Simulation summary

With r²SCAN, we obtain for CeZr3C2N2 (R-3m, #166) a volume of the conventional unit cell (hexagonal axes) of 323.5 Å³ and a number of formula units Z of 3.
With r²SCAN, we obtain for TbCoGe3 (Cmmm, #65) a volume of the conventional unit cell of 358.0 Å³ and a number of atoms in the cell of 20.
With PBE, we obtain for LuGa2AlO6 (R3, #146) a volume of the conventional unit cell (hexagonal axes) of 314.7 Å³, a number of atoms in the cell of 30 and a volume per atom of 10.49 Å³.
Calculations on LuScNi2P2 (P-3m1, #164) with r²SCAN yield a volume of the conventional unit cell of 91.68 Å³ and a number of formula units Z of 1.
With PET-MAD-S 1.6 (machine-learned potential), we obtain for KTlO2 (R-3m, #166) a volume of the conventional unit cell (hexagonal axes, 12 atoms) of 188.7 Å³ and a volume per atom of 15.72 Å³.
Calculations on alpha-NaS with PET-OMat-S (machine-learned potential) yield a volume of the conventional unit cell (12 atoms) of 275.2 Å³.
With HSE06, we obtain for MnF3 (C2/c, #15) a volume of the conventional unit cell of 218.9 Å³ and a number of formula units Z of 4.
With r2SCAN+U, we obtain for PbNi6O8 (Fm-3m, #225) a volume of the conventional unit cell of 618.6 Å³, a number of atoms in the cell of 60 and a volume per atom of 10.31 Å³.
With PBE, we obtain for L12 NbRh3 a volume of the conventional unit cell of 58.92 Å³ and a number of formula units Z of 1.
Calculations on Fe4Ni5PtCu2 (I4/mmm) with EAM (force field) yield a volume of the conventional unit cell (Z = 2) of 275.1 Å³.
Calculations on In3GaN4 (Pmn21, #31) with r2SCAN+rVV10 yield a volume of the conventional unit cell of 228.8 Å³, a number of formula units Z of 2 and a volume per atom of 14.30 Å³.
With LDA, we obtain for CsClF6 (R-3, #148) a volume of the conventional unit cell (hexagonal axes) of 342.3 Å³ and a number of formula units Z of 3.
With r2SCAN+rVV10, we obtain for CuSH (P21, #4) a volume of the conventional unit cell (Z = 2) of 84.60 Å³.
With LDA, we obtain for CoGe2 (Cmce) a volume of the conventional unit cell (24 atoms) of 327.6 Å³.
Calculations on Li2PtO2 (Immm) with r²SCAN yield a volume of the conventional unit cell (Z = 2) of 104.4 Å³.
With r²SCAN, we obtain for In3AlSb4 (P4/mmm, #123) a volume of the conventional unit cell of 217.5 Å³, a number of formula units Z of 1 and a volume per atom of 27.18 Å³.